First-principles data

- La2BC2 (C2/m): r2SCAN (remark: elastically unstable) elastic constant (C44) -2.1 GPa, elastic constant (C55) 19.3 GPa, elastic constant (C66) 54.2 GPa, elastic constant (C15) -15.7 GPa, elastic constant (C25) 0.2 GPa, elastic constant (C35) 30.4 GPa